{"compound": "ZnAl₃ZrN₅", "space_group": "R3m, no. 160", "system": "gap: HSE06, wavelength: 589, thickness: 500", "method": "r2SCAN with independent particles and HSE06's gap, at 589 nm", "real part of the refractive index at 589 nm (provided the direct gap exceeds the photon energy)": 2.40, "double refraction at 589 nm (if that is longer than the direct-gap wavelength)": 0.038}